Simulation summary

Q: What does r2SCAN meta-GGA give for cubic Be13Sc in Fm-3c, No. 226?
A: The states at the Fermi level per eV per atom of its element (Sc 3d) is 0.78.

Q: What does r2SCAN meta-GGA give for hexagonal GaNiHf in P-62c, No. 190?
A: The states at the Fermi level per eV per atom of its element (Hf 5d) is 0.46, the states at the Fermi level per eV per atom of its element (Ni 3d) is 0.29, the states at the Fermi level per eV per atom of its element (Ga 4s) is 0.014 and the states at the Fermi level per eV per atom of its element (Ga 4p) is 0.16.

Task: estimate the r2SCAN meta-GGA result for Heusler AlTaCo2.
Answer: states at the Fermi level per eV per atom of its element (Co 3d) 0.15, states at the Fermi level per eV per atom of its element (Ta 5d) 0.31 and states at the Fermi level per eV per atom of its element (Al 3p) 0.11

Task: estimate the r2SCAN meta-GGA result for orthorhombic Zn3PdBa4 in Pmm2, No. 25.
Answer: states at the Fermi level per eV per atom of its element (Ba 5d) 1.09, states at the Fermi level per eV per atom of its element (Pd 4d) 0.11 and states at the Fermi level per eV per atom of its element (Zn 3d) 0.005

Q: What does r2SCAN meta-GGA give for Ba3Zn2Al4 in P-6m2?
A: The states at the Fermi level per eV per atom of its element (Ba 5d) is 0.58, the states at the Fermi level per eV per atom of its element (Zn 3d) is 0.009 and the states at the Fermi level per eV per atom of its element (Al 3p) is 0.53.

Q: What does r2SCAN meta-GGA give for hexagonal SnGaNi6 in P-6m2, No. 187?
A: The states at the Fermi level per eV per atom of its element (Ni 3d) is 0.68, the states at the Fermi level per eV per atom of its element (Ga 4s) is 0.029, the states at the Fermi level per eV per atom of its element (Ga 4p) is 0.14, the states at the Fermi level per eV per atom of its element (Sn 5s) is 0.027 and the states at the Fermi level per eV per atom of its element (Sn 5p) is 0.15.

Q: What does r2SCAN meta-GGA give for tetragonal Ga2Pd4MgY in P4/mmm, No. 123?
A: The states at the Fermi level per eV per atom of its element (Y 4d) is 0.55, the states at the Fermi level per eV per atom of its element (Pd 4d) is 0.27, the states at the Fermi level per eV per atom of its element (Ga 4s) is 0.075 and the states at the Fermi level per eV per atom of its element (Ga 4p) is 0.65.

Q: What does r2SCAN meta-GGA give for tetragonal ZnRhY6 in I4/mmm, No. 139?
A: The states at the Fermi level per eV per atom of its element (Y 4d) is 0.69, the states at the Fermi level per eV per atom of its element (Rh 4d) is 0.32 and the states at the Fermi level per eV per atom of its element (Zn 3d) is 0.009.

Task: estimate the r2SCAN meta-GGA result for orthorhombic InPd3Ba4 in Pmm2, No. 25.
Answer: states at the Fermi level per eV per atom of its element (Ba 5d) 0.55, states at the Fermi level per eV per atom of its element (Pd 4d) 0.12, states at the Fermi level per eV per atom of its element (In 5s) 0.027 and states at the Fermi level per eV per atom of its element (In 5p) 1.07

Task: estimate the r2SCAN meta-GGA result for Sc4Ni2RuIn in R-3m.
Answer: states at the Fermi level per eV per atom of its element (Sc 3d) 0.34, states at the Fermi level per eV per atom of its element (Ni 3d) 0.53, states at the Fermi level per eV per atom of its element (Ru 4d) 0.28, states at the Fermi level per eV per atom of its element (In 5s) 0.036 and states at the Fermi level per eV per atom of its element (In 5p) 0.36

Q: What does r²SCAN+rVV10 give for Ta10SeS3 in P4mm?
A: The states at the Fermi level per eV per atom of its element (Ta 5d) is 0.55, the states at the Fermi level per eV per atom of its element (Se 4p) is 0.092 and the states at the Fermi level per eV per atom of its element (S 3p) is 0.083.

Q: What does r2SCAN meta-GGA give for orthorhombic GaAu3La2 in Imm2, No. 44?
A: The states at the Fermi level per eV per atom of its element (La 5d) is 0.92, the states at the Fermi level per eV per atom of its element (La 4f) is 0.14, the states at the Fermi level per eV per atom of its element (Au 5d) is 0.091, the states at the Fermi level per eV per atom of its element (Ga 4s) is 0.036 and the states at the Fermi level per eV per atom of its element (Ga 4p) is 0.94.

Q: What does r2SCAN meta-GGA give for rhombohedral OsPbCa2O6 in R3, No. 146?
A: The states at the Fermi level per eV per atom of its element (Ca 3d) is 0.041, the states at the Fermi level per eV per atom of its element (Pb 6s) is 0.059, the states at the Fermi level per eV per atom of its element (Pb 6p) is 0.060, the states at the Fermi level per eV per atom of its element (Os 5d) is 1.64 and the states at the Fermi level per eV per atom of its element (O 2p) is 0.30.

Q: What does r2SCAN meta-GGA give for tetragonal Pt7Ge2Sb in I4/mmm, No. 139?
A: The states at the Fermi level per eV per atom of its element (Pt 5d) is 0.24, the states at the Fermi level per eV per atom of its element (Ge 4s) is 0.060, the states at the Fermi level per eV per atom of its element (Ge 4p) is 0.17, the states at the Fermi level per eV per atom of its element (Sb 5s) is 0.085 and the states at the Fermi level per eV per atom of its element (Sb 5p) is 0.22.

Task: estimate the r2SCAN meta-GGA result for bct Sn in I4/mmm, No. 139.
Answer: states at the Fermi level per eV per atom of its element (Sn 5s) 0.080 and states at the Fermi level per eV per atom of its element (Sn 5p) 0.42

Q: What does r2SCAN meta-GGA give for Ni2PdCu6 in P-6m2?
A: The states at the Fermi level per eV per atom of its element (Ni 3d) is 0.94, the states at the Fermi level per eV per atom of its element (Pd 4d) is 0.50 and the states at the Fermi level per eV per atom of its element (Cu 3d) is 0.098.

Task: estimate the r2SCAN meta-GGA result for cubic BiSnGa4 in F-43m, No. 216.
Answer: states at the Fermi level per eV per atom of its element (Ga 4s) 0.12, states at the Fermi level per eV per atom of its element (Ga 4p) 0.25, states at the Fermi level per eV per atom of its element (Sn 5s) 0.071, states at the Fermi level per eV per atom of its element (Sn 5p) 0.41, states at the Fermi level per eV per atom of its element (Bi 6s) 0.025 and states at the Fermi level per eV per atom of its element (Bi 6p) 0.61

Task: estimate the r2SCAN meta-GGA result for rhombohedral Al3RuZr2 in R-3m, No. 166.
Answer: states at the Fermi level per eV per atom of its element (Zr 4d) 1.45, states at the Fermi level per eV per atom of its element (Ru 4d) 0.82 and states at the Fermi level per eV per atom of its element (Al 3p) 0.29

Task: estimate the r2SCAN meta-GGA result for orthorhombic IrSnAuS3 in Cmcm, No. 63.
Answer: states at the Fermi level per eV per atom of its element (Au 5d) 0.17, states at the Fermi level per eV per atom of its element (Sn 5s) 0.053, states at the Fermi level per eV per atom of its element (Sn 5p) 0.21, states at the Fermi level per eV per atom of its element (Ir 5d) 0.42 and states at the Fermi level per eV per atom of its element (S 3p) 0.26

Task: estimate the r2SCAN meta-GGA result for monoclinic RhEu2H7 in C2/c, No. 15.
Answer: states at the Fermi level per eV per atom of its element (Eu 5d) 0.030, states at the Fermi level per eV per atom of its element (Eu 4f) 0.48, states at the Fermi level per eV per atom of its element (Rh 4d) 0.028 and states at the Fermi level per eV per atom of its element (H 1s) 0.003

Q: What does r2SCAN meta-GGA give for tetragonal Pt5NiFe4 in P4/mmm, No. 123?
A: The states at the Fermi level per eV per atom of its element (Fe 3d) is 0.79, the states at the Fermi level per eV per atom of its element (Ni 3d) is 2.01 and the states at the Fermi level per eV per atom of its element (Pt 5d) is 0.33.

Task: estimate the r2SCAN meta-GGA result for orthorhombic AuRh2Y6 in Immm, No. 71.
Answer: states at the Fermi level per eV per atom of its element (Y 4d) 0.99, states at the Fermi level per eV per atom of its element (Rh 4d) 0.40 and states at the Fermi level per eV per atom of its element (Au 5d) 0.15

Task: estimate the r2SCAN meta-GGA result for hexagonal Zn4Mg6La in P-6m2, No. 187.
Answer: states at the Fermi level per eV per atom of its element (La 5d) 0.79, states at the Fermi level per eV per atom of its element (La 4f) 0.090 and states at the Fermi level per eV per atom of its element (Zn 3d) 0.003

Q: What does r2SCAN meta-GGA give for Zr2Ag3 in P4/nmm?
A: The states at the Fermi level per eV per atom of its element (Zr 4d) is 0.55 and the states at the Fermi level per eV per atom of its element (Ag 4d) is 0.024.

Q: What does r2SCAN meta-GGA give for orthorhombic Zn4Ca3Si4 in Immm, No. 71?
A: The states at the Fermi level per eV per atom of its element (Ca 3d) is 0.33, the states at the Fermi level per eV per atom of its element (Zn 3d) is 0.009 and the states at the Fermi level per eV per atom of its element (Si 3p) is 0.21.

Task: estimate the r2SCAN meta-GGA result for orthorhombic AlFeSc in Imma, No. 74.
Answer: states at the Fermi level per eV per atom of its element (Sc 3d) 0.82, states at the Fermi level per eV per atom of its element (Fe 3d) 0.76 and states at the Fermi level per eV per atom of its element (Al 3p) 0.26

Q: What does r2SCAN meta-GGA give for tetragonal SnPd6Nb in P4/mmm, No. 123?
A: The states at the Fermi level per eV per atom of its element (Nb 4d) is 1.40, the states at the Fermi level per eV per atom of its element (Pd 4d) is 0.27, the states at the Fermi level per eV per atom of its element (Sn 5s) is 0.019 and the states at the Fermi level per eV per atom of its element (Sn 5p) is 0.76.

Task: estimate the r2SCAN meta-GGA result for tetragonal CuNi4La2Ge3 in P-4m2, No. 115.
Answer: states at the Fermi level per eV per atom of its element (La 5d) 0.68, states at the Fermi level per eV per atom of its element (La 4f) 0.084, states at the Fermi level per eV per atom of its element (Ni 3d) 0.69, states at the Fermi level per eV per atom of its element (Cu 3d) 0.17, states at the Fermi level per eV per atom of its element (Ge 4s) 0.043 and states at the Fermi level per eV per atom of its element (Ge 4p) 0.51

Q: What does r2SCAN meta-GGA give for monoclinic Zn7Pd4Ba3 in C2/m, No. 12?
A: The states at the Fermi level per eV per atom of its element (Ba 5d) is 0.65, the states at the Fermi level per eV per atom of its element (Pd 4d) is 0.15 and the states at the Fermi level per eV per atom of its element (Zn 3d) is 0.006.

Q: What does r2SCAN meta-GGA give for CaAl11 in I41/amd?
A: The states at the Fermi level per eV per atom of its element (Ca 3d) is 0.36 and the states at the Fermi level per eV per atom of its element (Al 3p) is 0.30.

Task: estimate the r2SCAN meta-GGA result for monoclinic CuPt3Rh in P21/m, No. 11.
Answer: states at the Fermi level per eV per atom of its element (Rh 4d) 1.90, states at the Fermi level per eV per atom of its element (Pt 5d) 1.18 and states at the Fermi level per eV per atom of its element (Cu 3d) 0.36

Q: What does r²SCAN+U give for monoclinic AlMnLi4O6 in C2, No. 5?
A: The states at the Fermi level per eV per atom of its element (Mn 3d) is 0.48, the states at the Fermi level per eV per atom of its element (Al 3p) is 0.005 and the states at the Fermi level per eV per atom of its element (O 2p) is 0.69.